{"compound": "cubic CoSnSi", "space_group": "F-43m", "method": "N12", "unit cell volume [Å³]": 187.4, "number of formula units Z": 4}
{"compound": "PbIn2Te2Se2", "space_group": "Cccm", "method": "r2SCAN+rVV10", "cell volume (Z = 4) [Å³]": 882.0}
{"compound": "rhombohedral Cd2Be3STe4", "space_group": "R3m", "method": "DFT-r2SCAN", "cell volume (hexagonal axes, Z = 3) [Å³]": 766.0, "volume per atom [Å³]": 25.53}
{"compound": "rhombohedral La2Al2Te", "space_group": "R-3m", "method": "DFT-PBEsol", "unit-cell volume (hexagonal axes, 15 atoms) [Å³]": 417.5}
{"compound": "orthorhombic SrIr2Ge2", "space_group": "Fmmm", "method": "r2SCAN+SOC", "volume of the unit cell (Z = 4) [Å³]": 380.2, "volume per atom [Å³]": 19.01}
{"compound": "B33 HfPt", "method": "r2SCAN-L", "unit cell volume (Z = 4) [Å³]": 151.2, "volume per atom [Å³]": 18.90}
{"compound": "Pt3Al", "space_group": "Fm-3m", "method": "rev-vdW-DF2", "cell volume [Å³]": 244.0, "number of atoms in the cell": 16}
{"compound": "tetragonal MnAu4", "space_group": "I4/m", "method": "HISS", "unit cell volume [Å³]": 173.0, "number of formula units Z": 2}